Computed values

compound & symmetry & case & method & remark & result \\
\hline
MgCdGeCl6 & P42nm & - & r2SCAN & - & r2SCAN Eg w/o SOC 3.64 eV \\
CaYSc & C2/m & - & r2SCAN & - & formation energy from the elements 0.10 eV/atom \\
TaNb2Se6H3 & Cm & Cm order with 33% unlike pairs & B1WC & - & calculated band-gap energy 2.28 eV \\
Nb3Al3C & Fd-3m & - & r2SCAN & - & bulk resistivity at room temperature 76.0 μΩ cm \\
Y2AgIn2 & Amm2 & - & r2SCAN & - & elastic stiffness constant C44 45.4 GPa; elastic stiffness constant C55 34.3 GPa; elastic stiffness constant C66 38.9 GPa \\
Cu2SiSe3 & Imm2 & - & PBEsol & - & lowest optical phonon frequency at Γ (imaginary shown as negative) 51.62 1/cm; mean phonon thermal conductivity κph at a temperature of 300 K 6.111 W/m·K; mean κ_lat of the monoisotopic crystal at room temperature 6.194 W/m·K \\
Ba3Al10GeO20 & C2/m & - & r2SCAN & - & frequency of the strongest Raman-active phonon 650 1/cm; area percentage of the strongest Raman peak 14; absolute Raman scattering efficiency of the strongest line 9.2 ×10⁻⁹ per cm per sr; Raman scattering efficiency integrated over the whole spectrum 67 ×10⁻⁹ per cm per sr; Tr(ε∞)/3 3.01 \\
WSi2O6 & I-42m & - & r2SCAN+U & - & mass density 2.78 g/cm³; signed distance to the hull of all other phases (positive above) 241 meV per atom \\
GdTbCl6 & C2 & - & r2SCAN+rVV10 shifted to the HSE06 gap & - & refractive index n for 589 nm light polarised normal to (001) 1.70; n (E ∥ a, λ = 589 nm) 1.73; refractive index n along [010] at λ = 589 nm 1.74 \\
BeAlB & F-43m & - & r2SCAN & - & V/N 10.1 Å³/atom \\
ZnFe3S4 & P-43m & - & WC & not the ground state; doubtful & formation energy from the elements -0.20 eV/atom \\
Li2TcF7 & C2/c & - & r2SCAN & - & V/N 12.1 Å³/atom \\
6H-Ba3YRu2O9 & - & (0001) surface, terminated by a half layer of Y, with 3 O beneath & r2SCAN & - & occupied surface-state level above the bulk VBM 0.19 eV; average surface stress (fxx + fyy)/2 (positive in tension) 0.3 N/m \\
InScB2N4 & P3m1 & on the lattice of InAlB2N4 & GW (G0W0 from r2SCAN) & - & strong-absorption onset (α = 10 μm⁻¹) 4.016 eV; reflectance at 589 nm 18.95 %; 589 nm refractive index 2.542; extinction coefficient κ (λ = 589 nm) 0.000; 193 nm refractive index 2.509; extinction coefficient κ (λ = 193 nm) 1.016 \\
Y2Hf2O5Se2 & I4/mmm & Hf on Y's site & r2SCAN with HSE06 band edges & further charges may be stable & (+1/0) donor level above the valence band 2.49 eV \\
Ti2PdAu6 & C2/m & - & r2SCAN & - & per-atom electron population of the occupied Ti(3d) states 2.8; occupied Ti 3d band centre relative to EF -2.16 eV; per-atom electron population of the occupied Pd(4d) states 9.4; occupied Pd 4d band centre relative to EF -3.19 eV; per-atom electron population of the occupied Au(5d) states 9.7; occupied Au 5d band centre relative to EF -4.92 eV \\
AgCd2AlO4 & I-42m & Co incorporated on the Al sublattice (Co_Al) & r2SCAN with HSE06 band edges & - & ZPL (h⁺ capture at q = 0) 1.16 eV; Franck–Condon shift for hole capture at charge 0 0.46 eV; average phonon energy ⟨ħω⟩ for hole trapping at a defect of charge 0 58 meV; lower limit on the Huang–Rhys factor for hole capture by a center of charge 0 7.9; classical NMP hole-capture barrier (initial charge state 0) 0.26 eV; emission peak energy for radiative hole capture in charge state 0 0.70 eV \\
SrTa2N4 & Cmcm & - & HSE06 & - & calculated band-gap energy 1.15 eV \\
BaCaAu2 & Amm2 & - & r2SCAN & - & Ca quadrupolar coupling constant CQ (absolute value) 1.13 MHz; highest ν_NQR(Ca) 0.241 MHz \\
TmNiGe3 & Cmmm & - & r2SCAN & - & bulk resistivity at room temperature 30.0 μΩ cm \\
GeSiO4 & I-4 & - & r2SCAN & - & principal EFG component Vzz at the O site 10.9 ×10²¹ V/m²; asymmetry parameter η of the O EFG tensor 0.33; O quadrupolar coupling constant CQ (absolute value) 6.77 MHz; highest ν_NQR(O) 1.99 MHz \\
SmGa2 & P6/mmm & - & r2SCAN & - & incompressibility 80 GPa \\
C23H16O & P-1 & - & r2SCAN+rVV10 shifted to the HSE06 gap & - & direct absorption edge (α = 1 μm⁻¹) 3.27 eV; calculated onset–gap separation (E_onset − E_gap) 0.02 eV; direct absorption edge (α = 10 μm⁻¹) 3.85 eV; linear absorption coefficient (direct transitions, 589 nm) 0.00 per μm; ideal solar cell efficiency η (thickness L = 0.5 μm, direct absorption) 2.1 % \\
BiCu3O4 & I4/mmm & - & r2SCAN+rVV10 & - & formation energy from the elements -0.79 eV/atom \\
Mg4Rh5Zn & P4/mmm & - & r2SCAN & - & Bader volume averaged over Mg sites 5.1 Å³; Bader volume averaged over Rh sites 22.6 Å³; Bader volume averaged over Zn sites 11.0 Å³ \\
Ba2Zn4Ga3Sn & P-4m2 & - & r2SCAN & - & dip position in the reflection spectrum 700 nm; reflectivity at the dip 52 % \\
12R-PbI2 & - & - & r2SCAN+rVV10 & - & Bader volume averaged over Pb sites 26.8 Å³; Bader volume averaged over I sites 49.8 Å³ \\
Ni2CoGa & C2/m & - & r2SCAN & - & Bader volume averaged over Ni sites 11.3 Å³; Bader volume averaged over Co sites 11.1 Å³; Bader volume averaged over Ga sites 11.3 Å³ \\
YRhPtAu & Pmmm & - & r2SCAN & - & elastic stiffness constant C11 237 GPa; elastic stiffness constant C12 125 GPa; elastic stiffness constant C13 128 GPa; elastic stiffness constant C22 223 GPa; elastic stiffness constant C23 129 GPa; elastic stiffness constant C33 231 GPa \\
NiIr2Pt & Pmm2 & - & r2SCAN & - & total DOS at the Fermi energy calculated with SOC 1.12 per eV per atom; cohesive energy Ec including the spin-orbit interaction 5.62 eV/atom \\
ScMo2O6 & P42/mnm & - & r2SCAN & - & shear elastic modulus 94 GPa; Young's modulus E 249 GPa \\
SrCaGaGeN & P21/m & - & HSE06+SOC & - & Seebeck coefficient α without doping (third most conductive axis, T = 300 K) 105 μV K⁻¹; Seebeck coefficient α without doping (third most conductive axis, T = 600 K) -31 μV K⁻¹; Seebeck coefficient α without doping (third most conductive axis, T = 900 K) -76 μV K⁻¹ \\